MACE-MPA-0 (machine-learned potential) predicts that Cd7S5SeTe (R3m) has a cell volume (hexagonal axes, Z = 3) of 937.2 Å³ and a volume per atom of 22.31 Å³.